We ran r2SCAN+SOC on TiMnCu$_4$In$_2$ (space group P4/mmm, no. 123) and found that its spin contribution to the magnetization is 0.42 T. We ran r2SCAN on Ti4Zn3Al2 (space group C2/m) and found that its worst-axis ρ$_{0λ}$ is 52.7 ×10⁻¹⁶ Ω m². When Ti$_2$RhIrSb$_2$ (space group Pm, no. 6) is calculated with r2SCAN, the m* of holes at 9° from the normal to (100) is 0.99 mₑ and the hole effective mass perpendicular to that direction is 0.98 mₑ. We ran r2SCAN+rVV10 on LiInSe2 (space group Pna21) and found that its rms vibrational amplitude of lithium along a single axis at T = 298 K is 0.160 angstrom, its rms vibrational amplitude of indium along a single axis at T = 298 K is 0.127 angstrom and its rms vibrational amplitude of selenium along a single axis at T = 298 K is 0.128 angstrom. When the oxygen self-interstitial in Dy(IO$_3$)$_3$ (space group P2$_1$/c, no. 14) is calculated with DD-RSH-CAM (remark: 4f levels left out), the ε(1-/2-) − E$_v$ is 3.78 eV and the E$_c$ − ε(1-/2-) is 2.54 eV. When C$_7$H$_7$ClCoN$_2$O$_4$ (space group C2/c, no. 15) is calculated with HSE06, the computed E$_g$ is 4.41 eV. We ran HSE06 on CsBiSe$_2$ (space group R$\bar{3}$m, no. 166) and found that its computed smallest valence-to-conduction band separation at the same k-point is 2.07 eV and its computed band gap with SOC is 1.13 eV. When Sn$_2$SiGe$_4$C (space group Cm, no. 8) is calculated with PBEsol, the D(E) averaged from about 0.4 eV below to about 0.4 eV above E$_F$ is 0.195 states/eV per atom, the polycrystalline shear modulus in the Voigt-Reuss-Hill approximation is 36.57 GPa, the VRH-averaged elastic modulus E is 94.08 GPa, the maximum zone-centre phonon frequency ω$_{max}$ of the modelled cell is 555.5 cm^-1, the ΔH$_{mix}$ relative to Sn$_2$Si$_5$C (Cmm2) and Sn$_2$Ge$_5$C (Cmm2) is -16.80 meV atom⁻¹ and the Voigt-Reuss-Hill Poisson ratio ν$_{VRH}$ is 0.286. We ran r2SCAN on IrSiS (space group P2$_1$/c, no. 14) and found that its large-polaron binding energy for holes is 9 meV and its Fröhlich binding energy for electrons is 16 meV. We ran r2SCAN+rVV10 on CaCoP (space group P4/nmm, no. 129) and found that its reflectivity for light of wavelength 450 nm is 40 %, its reflectivity for light of wavelength 550 nm is 48 %, its reflectivity for light of wavelength 633 nm is 47 % and its reflectivity for light of wavelength 650 nm is 46 %. When Sr$_2$RhPtZn (space group Imm2, no. 44) is calculated with r2SCAN, the optical dielectric constant (real part, 633 nm) is -0.55 and the Im(ε) at 633 nm is 12. We ran PET-MAD, on structures that it relaxed and DFT didn't on MgFeIr$_2$(110) (space group Fm$\bar{3}$m, no. 225) (remark: on (110), next to Fe and Ir) and found that its E$_a$(N$_2$(g) dissociative adsorption, MLIP//MLIP) is 0.86 eV, its activation energy for N$_2$* dissociation (ML potential energies and geometries) is 1.55 eV and its transition-state energy for N$_2$ dissociation (MLIP energies and geometries) is 0.86 eV. We ran r2SCAN+rVV10 on Cs4TlBr6 (space group R-3) and found that its formation enthalpy is -1.69 eV per atom. We ran r2SCAN+rVV10 on amorphous Ti65Zr35 oxide (remark: a learned potential made the glass; this method failed its lab check; its conductivities tend to be low) and found that its Allen–Feldman (AF) thermal conductivity at T = 300 K is 1.13 W/mK and its thermal diffusivity (300 K) is 0.431 mm²/s. We ran r2SCAN+rVV10 on Fr2TbAgBr6 (space group Fm-3m) and found that its average volume per atom is 35.2 A^3/atom. We ran r2SCAN on the (100) surface of Mn5Si2 (space group P41212) (ending in Mn over Si) and found that its site-projected magnetic moment of the outermost Mn atoms is 3.72 Bohr magnetons.